{"formula": "ScTi₂Zn₂", "sg": "I4/mmm, #139", "xc": "DFT-PBE", "volume of the conventional unit cell (10 atoms) [Å³]": 172.3, "volume per atom [Å³]": 17.23}
{"formula": "BeMo2O4", "sg": "Fd-3m", "xc": "r²SCAN+U", "unit cell volume [Å³]": 604.8, "number of formula units Z": 8}
{"formula": "fluorite-type CoSi₂", "xc": "DFT-PBEsol", "unit cell volume (12 atoms) [Å³]": 150.0}
{"formula": "InGaS2", "sg": "R3m", "xc": "PBE+D3(BJ)", "volume of the conventional unit cell (hexagonal axes) [Å³]": 283.6, "number of formula units Z": 3, "volume per atom [Å³]": 23.64}
{"formula": "KBrO₄", "sg": "Pnma, #62", "xc": "DFT-HSE06", "unit cell volume [Å³]": 418.6, "number of atoms in the cell": 24, "volume per atom [Å³]": 17.44}
{"formula": "Ti₂ZrSeTe₅", "sg": "P3m1, #156", "xc": "rev-vdW-DF2", "unit-cell volume [Å³]": 239.9, "number of atoms in the cell": 9, "volume per atom [Å³]": 26.66}
{"formula": "Cu₂InSb", "sg": "Pmc2₁, #26", "xc": "DFT-PBEsol", "volume of the conventional unit cell (8 atoms) [Å³]": 142.4}
{"formula": "MgGe2I6", "sg": "C2/m", "xc": "vdW-DF-C09", "unit cell volume (Z = 2) [Å³]": 606.5, "volume per atom [Å³]": 33.69}
{"formula": "MnAl₃", "sg": "Fmmm, #69", "xc": "DFT-HSE06", "remark": "doubtful", "cell volume [Å³]": 253.5, "number of atoms in the cell": 16}
{"formula": "FrCuUTe₃", "sg": "Cmcm, #63", "xc": "r²SCAN+rVV10", "volume of the conventional unit cell [Å³]": 853.4, "number of atoms in the cell": 24}
{"formula": "Sc2AuGe", "sg": "P21/m", "xc": "DFT-r2SCAN", "unit cell volume [Å³]": 159.5, "number of atoms in the cell": 8}
{"formula": "Na4OBr2", "sg": "I4/mmm", "xc": "DFT-r2SCAN", "cell volume V [Å³]": 298.6, "number of atoms in the cell": 14}
{"formula": "LiZrRhPb", "sg": "F4̄3m, #216", "xc": "revTPSS", "cell volume V [Å³]": 273.6, "number of atoms in the cell": 16}
{"formula": "HfTiSi₄", "sg": "F222, #22", "xc": "RPBE", "volume of the unit cell [Å³]": 372.4, "number of formula units Z": 4, "volume per atom [Å³]": 15.52}
{"formula": "Fe₅Ni₆Ga", "sg": "P3̄m1, #164", "xc": "DFT-r2SCAN", "unit cell volume [Å³]": 136.3, "number of formula units Z": 1}
{"formula": "Cu₅InO₄", "sg": "P3̄m1, #164", "xc": "DFT-r2SCAN", "unit cell volume (Z = 1) [Å³]": 125.2}